Computed values

| Formula | Symmetry | Case | Theory | ΔV/V_0 [%] |
|---|---|---|---|---|
| GaTi₂N | R3̄m | at 10 GPa | r2SCAN | -5.168 |
| LuBaP₂O₈ | P3̄m1 | at 4 GPa | r2SCAN | -5.144 |
| SnSb₂Te₄ | R3̄m | at 4.5 GPa | r2SCAN+rVV10 | -9.131 |